First-principles data

r2SCAN gives K4CaPu3O12 in Im-3m an energy above hull (E_hull) of 0.0 meV atom⁻¹, an E_coh of 5.13 eV/atom, a density of 6.05 g/cm3 and a formation energy per atom including spin-orbit coupling of -2.734 eV/atom.
r2SCAN+U predicts that CoTa2O6 in P321 has an energy above hull (E_hull) of 12 meV atom⁻¹, a density of 8.58 g/cm3 and a formation energy per atom including spin-orbit coupling of -2.799 eV/atom.
r2SCAN+rVV10 predicts that C26H36N2O4 in P-1 has an energy above hull (E_hull) of 149 meV atom⁻¹, an E_coh of 4.68 eV/atom and a density of 1.32 g/cm3.
r2SCAN+rVV10 gives Ba4WN4I2 in P21 an energy above hull (E_hull) of 0.0 meV atom⁻¹, an E_coh of 5.04 eV/atom, a density of 5.64 g/cm3 and a formation energy per atom including spin-orbit coupling of -1.454 eV/atom.
r2SCAN+rVV10 gives RbInI4 in R3c an energy above hull (E_hull) of 0.0 meV atom⁻¹, an E_coh of 2.57 eV/atom, a density of 4.31 g/cm3 and a formation energy per atom including spin-orbit coupling of -1.006 eV/atom.
r2SCAN+rVV10 predicts that C14H13N3O in P21 has an energy above hull (E_hull) of 246 meV atom⁻¹, an E_coh of 5.04 eV/atom and a density of 1.38 g/cm3.
r2SCAN+U predicts that Cs4FeO4 in P21/c has an energy above hull (E_hull) of 0.0 meV atom⁻¹ and a density of 5.01 g/cm3.
r2SCAN+rVV10 predicts that C10H17NO in P-1 has an energy above hull (E_hull) of 164 meV atom⁻¹, an E_coh of 4.42 eV/atom and a density of 1.24 g/cm3.